orthorhombic Li<sub>2</sub>PdO<sub>2</sub>(001)/cubic PbSe(111) stack by r2SCAN+rVV10 → separation work 0.42 J/m^2, shortest nearest-neighbor distance across the interface 2.48 Å, interface dipole potential -0.40 eV